First-principles data

Zr₄Fe₄Si₇ (I4/mmm, no. 139) by r2SCAN → net moment per formula unit 0.00 μB
La8PdGe2 (C2/m) by r2SCAN → total spin moment 0.00 μB/formula unit
Mn₃FeCo₁₀ (Pm, no. 6) by r2SCAN (remark: doubtful; another spin order may be lower) → net moment per formula unit 24.17 μB
MgMn₃Te₄ (P4/nmm, no. 129) by r2SCAN+rVV10 → total magnetic moment 0.00 μB per formula unit
MoReSe4 (P-6m2) by vdW-DF-cx → magnetic moment 0.39 μB per formula unit
Ag₈Mg₁₅Al₈GeTe₃₂ (I-4, no. 82) by r2SCAN → total magnetic moment 0.00 μB per formula unit
Mn₂Fe₂HfZrSi₄ (C222, no. 21) by r2SCAN (remark: another spin order may be lower) → total spin moment 9.67 μB per formula unit
rutile hafnium oxide by HSEsol → net magnetic moment 0.00 μB/formula unit
MnFeRh₂ (Fm-3m, no. 225) by PBE → magnetic moment 8.63 μB/formula unit
TiTaRe₂ (Fm-3m, no. 225) by r2SCAN → net moment 0.00 μB/formula unit
Co₃BeSi₄ (R-3m, no. 166) by PBEsol → net magnetic moment 0.00 μB/formula unit
CsCr₃Bi₅ (Amm2, no. 38) by r2SCAN → total magnetic moment 0.00 μB per formula unit
Co₄Zn (I4/m, no. 87) by r2SCAN → total magnetic moment per formula unit 6.95 μB
TiVS2Se2 (P-6m2) by r2SCAN+rVV10 (remark: another spin order may be lower) → net moment per formula unit 1.03 μB
BaYGe (I4/mmm, no. 139) by r2SCAN → net magnetic moment 0.00 μB/formula unit
Mg₃NiO₄ (Pm-3m, no. 221) by r2SCAN+U → magnetic moment 0.00 μB/formula unit
Bi₁₄GeTcAs₈S₁₂ (P3m1, no. 156) by r2SCAN+rVV10 → net moment 0.00 μB/formula unit
MgBe5N4 (P63mc) by HSE06 → net moment per formula unit 0.00 μB
cesium zirconate (Cmcm, no. 63) by r2SCAN → total spin moment 0.00 μB per formula unit
defect chalcopyrite manganese gallium selenide by r2SCAN → net magnetic moment 0.00 μB per formula unit
Zn4P6N12S (I-43m) by r2SCAN → total magnetic moment 0.00 μB per formula unit
MnCoNi₂ (P4/mmm, no. 123) by BLYP → magnetic moment 4.57 μB/formula unit
In₄Fe₂O₉ (Pbam, no. 55) by PBE+U → total magnetic moment 0.00 μB per formula unit
MgCrN₂ (R-3m, no. 166) by r2SCAN → net moment per formula unit 2.0 μB
Co6Al5Ge (Cmmm) by PBEsol (remark: other calculations of this phase find no net moment) → total spin moment 1.32 μB per formula unit
K2TeSe2 (Cmc21) by r2SCAN+rVV10 → magnetic moment 0.00 μB per formula unit
GdAl₂ (P6/mmm, no. 191) by PBEsol (remark: other calculations of this phase find no net moment) → total spin moment 7.09 μB per formula unit
Fe₂Pt (P-3m1, no. 164) by WC (remark: another spin order may be lower) → magnetic moment 6.01 μB per formula unit
FeRh₄Ge₃ (P4/mmm, no. 123) by PBEsol+SOC (remark: another spin order may be lower) → magnetic moment 3.65 μB/formula unit
NbCoMo₄ (Cmmm, no. 65) by r2SCAN+rVV10 (remark: another spin order may be lower) → total spin moment 2.36 μB/formula unit
W2SiO6 (P-1) by r2SCAN → total magnetic moment per formula unit 0.00 μ_B
BaGeO₂ (P-1, no. 2) by HSE06 → net magnetic moment 0.00 μB/formula unit